When TiAuAl (space group I4mm) is calculated with PBEsol, the unit cell volume is 95.28 Å³, the number of atoms in the cell is 6 and the volume per atom is 15.88 Å³.

We ran PET-MAD (a learned potential that was trained on r2SCAN), at its own relaxed structure and not DFT's on orthorhombic BaI2 (space group Pnma) and found that its unit cell volume (Z = 4) is 513.5 Å³.